{"formula": "NbGa3(001)/Ho(10-10)", "xc": "r2SCAN+rVV10", "work of separation [J/m²]": 3.16, "shortest distance across [Å]": 2.76, "contact potential [eV]": 1.22}
{"formula": "monoclinic Hf2Zr2Co2In5", "sg": "#10", "xc": "r2SCAN", "density of states within about 0.4 eV of the Fermi level [states/eV per atom]": 0.487}
{"formula": "BaInGa", "sg": "P4/nmm", "xc": "r2SCAN", "colour CIELAB (L*)": 84, "colour CIELAB (a*)": -1, "colour CIELAB (b*)": 5, "colour CIELAB (C*)": 5}
{"formula": "Cu5AlSi2", "sg": "Pbam", "xc": "r2SCAN", "reflectance (450 nm) [%]": 52, "reflectance (550 nm) [%]": 67, "reflectance (633 nm) [%]": 74, "reflectance (650 nm) [%]": 75}
{"formula": "wurtzite CdSe", "sg": "P63mc", "case": "La on Cd's site", "xc": "r2SCAN+rVV10 with HSE06 band edges", "remark": "further charges may be stable", "transition level above valence band (+1/0) [eV]": 1.57, "transition level below conduction band (+1/0) [eV]": 0.02}
{"formula": "orthorhombic barium indate", "sg": "#46", "case": "K-on-Ba substitution", "xc": "r2SCAN with HSE06 band edges", "remark": "further charges may be stable", "zero phonon line (electron capture at charge 0) [eV]": 1.89, "relaxation energy (electron capture at charge 0) [eV]": 0.74, "mean phonon energy (electron capture at charge 0) [meV]": 43, "lower bound on the Huang Rhys factor (electron capture at charge 0)": 17.2, "classical barrier to nonradiative capture (electron capture at charge 0) [eV]": 0.45, "emission peak if radiative (electron capture at charge 0) [eV]": 1.15}
{"formula": "trigonal SrBiSbO6", "sg": "#163", "case": "at a temperature of 600 K", "xc": "r2SCAN", "cubic forces at classical thermal displacements percent of harmonic": 20, "four phonon percent of heat carrying phonons scattering": 9, "tunnelling percent of conductivity": 9}
{"formula": "tetragonal Rb2PdF5", "sg": "#123", "xc": "r2SCAN", "distance to the next valence band of its spin [eV]": 1.14}